Simulation summary

* TeSe₂O₆ (space group R3, No. 146): r2SCAN+rVV10 valence-band hole effective mass within the ab plane 0.44 m₀, hole effective mass along [001] 1.6 m₀
* Cs₂PdH₂ (cesium palladium hydride) (space group I4/mmm, No. 139): r2SCAN+rVV10 valence-band hole effective mass within the ab plane 1.4 m₀, hole effective mass along [001] 40 m₀
* KNa₂InCl₄ (potassium sodium indium chloride) (space group P2/m, No. 10): r2SCAN+rVV10 hole effective mass at 2° from the normal to the ab plane 0.93 m₀, hole mass 2° off the a-axis 3.8 m₀, hole effective mass along the b axis 4.7 m₀
* C₆H₁₅NO₈ (space group P2₁, No. 4): r2SCAN+rVV10 hole effective mass along the b axis 5.1 m₀, hole effective mass at 4° from the c axis 32 m₀, mh* (4° from a*) 46 m₀
* maricite sodium nickel phosphate: r2SCAN+U mh* (∥ a) 3.0 m₀, hole effective mass along the b axis 4.4 m₀, hole effective mass along [001] 4.8 m₀
* BaCaMgAsP (space group Cmc21): r2SCAN+rVV10 hole effective mass along [001] 0.23 m₀, mh* (∥ a) 1.1 m₀, hole effective mass along the b axis 1.4 m₀
* BeBrCl (space group Ima2, No. 46): r2SCAN+rVV10 mh* (∥ a) 2.8 m₀, hole effective mass along [001] 14 m₀, hole effective mass along the b axis 18 m₀
* Ag₅BiS₄ (silver bismuth sulfide) (space group Pmmn, No. 59): r2SCAN mh* (∥ a) 0.21 m₀, hole effective mass along the b axis 2.3 m₀, hole effective mass along [001] 3.8 m₀